DFT-r2SCAN predicts that K2FeIO6 (space group R3) has a magnetic moment per formula unit of 0.00 μB. DFT-r2SCAN predicts that Si₂Th₃ (space group P4/mbm) has a total magnetic moment per formula unit of 0.00 μB. DFT-r2SCAN gives AlFe₄HSiTi₂ (space group Pmmm) a total magnetic moment of 0.00 μB per formula unit. DFT-PBE gives H₆MnV (space group F-43m) a net magnetic moment of 0.00 μB per formula unit. DFT-PBE predicts that Sc2O3 (space group Immm) has a total spin moment of 0.00 μB/formula unit. DFT-r2SCAN gives CCd₂NaZr₂ (space group P-3m1) a magnetic moment of 0.00 μB per formula unit. r²SCAN+rVV10 predicts that Na2Pb5Sn (space group P4/mmm) has a magnetic moment of 0.00 μB/formula unit. DFT-r2SCAN predicts that LiScTl (space group P-6m2) has a total magnetic moment per formula unit of 0.31 μB.